Calculated properties

Na4U3NpN8 in R-3m
functional: r2SCAN
bulk over shear modulus: 1.96
longitudinal sound speed: 4.54 km/s
transverse sound speed: 2.50 km/s
mean sound speed: 2.79 km/s
Debye temperature: 337 K
minimum lattice thermal conductivity: 0.87 W/(m K)

Mg3CuZn2 in P4/mmm
functional: PBEsol
lowest optical phonon at the zone centre (negative if imaginary): 94.58 cm⁻¹

MnGeTeO6 in P312, #149
functional: r2SCAN+U
mean phonon frequency (Mn): 165 cm-1
mean phonon frequency (Ge): 282 cm-1
mean phonon frequency (Te): 261 cm-1
mean phonon frequency (O): 491 cm-1

KTl5Cl6 in C2/m, #12
functional: r2SCAN+rVV10
density: 5.53 g/cm³

RbIn(SeO3)2 in Pnma, at 300 K
functional: r2SCAN
lattice thermal conductivity (a): 0.80 W/(m K)
lattice thermal conductivity (b): 1.6 W/(m K)
lattice thermal conductivity (c): 0.61 W/(m K)

TaSi2 in P3_212, #153, neutral vacancy on the Ta sublattice (V_Ta), 27-atom cell
functional: r2SCAN
density of states within about 0.4 eV of the Fermi level: 0.274 states/eV per atom

Ti2Rh3Cu in P-3m1, #164, (10-10) slab, 11.1 Å film
functional: r2SCAN+SOC
remark: doubtful: it includes the strain energy of another functional's geometry
surface energy: 2.43 J/m2

Y2Mo3O12 in Pba2, #32
functional: HSE06
theoretical band gap: 5.04 eV
expt.: Y2Mo3O12 (phase not stated): optical gap = 4.1 eV (undoped, sol-gel sample, absorbs water, optical absorption)

SrTiF6, (110) surface slab, about 9 Å thick (on the ordered crystal's own axes), with H for the outermost F
functional: HSE06
ionization potential: 5.58 eV

MnAl3 in I4/mmm
functional: PBEsol
current weighted mean free path at 300 K: 6.9 nm
size of the currents spin polarisation: 0.0 %

Mg6In5 in Cmmm, #65
functional: r2SCAN
remark: metallic, and in good metals electrons carry most of the heat
bulk over shear modulus: 2.80
longitudinal sound speed: 3.70 km/s
transverse sound speed: 1.82 km/s
mean sound speed: 2.04 km/s
Debye temperature: 211 K
minimum lattice thermal conductivity: 0.49 W/(m K)

ZrTi2Te6 in P-31m, #162
functional: HSE06
theoretical band gap with spin-orbit coupling: 0.00 eV

Ca2Au4Al3Ge in P-4m2
functional: r2SCAN
states at Fermi level with spin-orbit coupling: 0.36 per eV per atom

ScFe2Ge2 in I4/mmm, #139
functional: r2SCAN
resistivity times mean free path along worst axis: 18.5 ×10⁻¹⁶ Ω m²
spin polarisation of current: 51 %

Ti4ZnInN2 in P-6m2
functional: r2SCAN
mean Bader charge (Ti): 1.43 e
mean Bader charge (Zn): -0.97 e
mean Bader charge (In): -0.86 e
mean Bader charge (N): -1.94 e

SrNi2TeO6 in R3, #146
functional: r2SCAN+U shifted to the HSE06 gap
refractive index at 589 nm (across c): 2.04
refractive index at 589 nm (along c): 2.01

MnTa4S10 in R3m, #160
functional: r2SCAN+rVV10
mean Bader charge (Mn): 1.22 e
mean Bader charge (Ta): 1.86 e
mean Bader charge (S): -0.87 e

SrZr(PO4)2 in P-1, #2, Ho-on-Sr substitution (Ho_Sr), in the growth that favours it most
functional: r2SCAN with HSE06 band edges
remark: further charges may be stable
formation energy with Fermi level in mid gap: 0.72 eV

NiAuSn4 in P4/mmm, #123
functional: optB88-vdW
theoretical band gap: 0.00 eV

LiAlGe6 in P-1, #2, temperature: 900, bands: hse06, carriers: holes, doping: 19
functional: r2SCAN's bands fitted to HSE06's (with spin-orbit coupling)
band gap of the bands used, in HSE06 with spin-orbit coupling: 0.50 eV

C10H10FNO3S in P-1, #2
functional: r2SCAN+rVV10 shifted to the HSE06 gap
refractive index at long wavelengths: 1.77
electronic permittivity: 3.13
refractive index at 589 nm: 1.83
birefringence at long wavelengths: 0.376
birefringence at 589 nm: 0.438
Abbe number: 13

Cs2PdI2Cl4 in I4/mmm, #139
functional: HSE06
theoretical band gap: 2.06 eV

Mg2NiPd9 in P4/mmm, #123
functional: r2SCAN
field gradient Vzz (Mg): 0.04 ×10²¹ V/m²
field gradient's asymmetry (Mg): 0.00
quadrupole coupling size (Mg): 0.206 MHz
highest NQR line (Mg): 0.062 MHz
field gradient Vzz (Ni): 6.23 ×10²¹ V/m²
field gradient's asymmetry (Ni): 0.00

defect chalcopyrite CdIn2Te4 in I-4, Cd 3d core level, reference: cadmium, in space group 194
functional: r2SCAN
binding energy from the valence band top: 404.65 eV
binding energy shift: -0.55 eV
initial state part of the shift: -1.30 eV
screening part of the shift: 0.75 eV